Sr2RhO4 (I4_1/acd)
functional: r²SCAN
volume of the unit cell (Z = 8): 766.6 Å³
volume per atom: 13.69 Å³

Rb2PtNp3O12 (R-3m)
functional: r²SCAN
volume of the unit cell (hexagonal axes, Z = 3): 936.4 Å³

Cu2MnAl Heusler alloy (Fm-3m)
functional: LDA
volume of the unit cell: 191.4 Å³
number of formula units Z: 4

MoSSe (P6_3mc)
functional: PET-MAD-S 1.6+D3(BJ) (machine-learned potential)
volume of the unit cell (Z = 2): 114.8 Å³
volume per atom: 19.13 Å³